First-principles data

Compound & Space group & Functional & Result \\
\hline
WB2 & R-3m, No. 166 & PBEsol & volume of the unit cell (hexagonal axes, Z = 6) 163.1 Å³; volume per atom 9.058 Å³ \\
Rh5Zn & P4/mmm, No. 123 & PBEsol & cell volume V 80.62 Å³; number of formula units Z 1 \\
Ti2GaAl3 & R-3m, No. 166 & r2SCAN+SOC & volume of the unit cell (hexagonal axes) 281.1 Å³; number of formula units Z 3; volume per atom 15.62 Å³ \\
LuF3 & Pm-3m & r2SCAN & unit cell volume (Z = 1) 74.31 Å³ \\
BaLa2Cu2O6 & I4/mmm, No. 139 & r2SCAN+U & unit cell volume (22 atoms) 310.0 Å³; volume per atom 14.09 Å³ \\
ScZn2Te3H & P-6m2, No. 187 & PBEsol & volume of the unit cell (Z = 1) 139.2 Å³ \\
Li2Si2O5 & Aea2, No. 41 & r2SCAN & cell volume V 394.9 Å³; number of formula units Z 4 \\
FeBiSbF8 & Cm, No. 8 & PBEsol & cell volume (22 atoms) 316.8 Å³; volume per atom 14.40 Å³ \\
SrPdAuSi2 & I-4m2, No. 119 & PBEsol & cell volume (10 atoms) 186.8 Å³ \\
MnBi2S2Te2 & R3m, No. 160 & rev-vdW-DF2 & conventional cell volume (hexagonal axes) 569.1 Å³; number of atoms in the cell 21; volume per atom 27.10 Å³ \\
Sn3SiO8 & C2/m, No. 12 & rigid-ion Morse (force field) & unit cell volume (24 atoms) 263.8 Å³; volume per atom 10.99 Å³ \\
CuAlSTe & Ama2, No. 40 & r2SCAN & volume of the unit cell 724.6 Å³; number of formula units Z 8 \\
Mg2AsP7 & P1, No. 1 & PET-MAD-S 1.6+D3(BJ) (machine-learned potential) & cell volume V (10 atoms) 197.3 Å³ \\
Cs2BaSnI6 & P4/mmm, No. 123 & HSEsol & volume of the conventional unit cell 527.2 Å³; number of formula units Z 1 \\
wurtzite AlSb & P63mc, No. 186 & PBEsol & volume of the conventional unit cell (Z = 2) 117.3 Å³ \\
CaPdF5 & C2/c & r2SCAN & cell volume 430.9 Å³; number of formula units Z 4 \\